Calculated properties

1. C₁₂H₂₄Br₈Fe₃N₂₄ (P3̄, trigonal): r²SCAN+rVV10 mean atomic volume 12.8 Å3/atom